At the r²SCAN+rVV10 level, orthorhombic La₂OTe₂ (Ibam) shows a mean Bader effective charge Q_B of La of 1.89 e, a mean Bader effective charge Q_B of O of -1.36 e and a mean Bader effective charge Q_B of Te of -1.21 e. At the r²SCAN+rVV10 level, triclinic C₃H₈N₁₀O (P-1) shows a mean Bader effective charge Q_B of C of 1.55 e, a mean Bader effective charge Q_B of H of 0.45 e, a mean Bader effective charge Q_B of O of -1.30 e and a mean Bader effective charge Q_B of N of -0.70 e.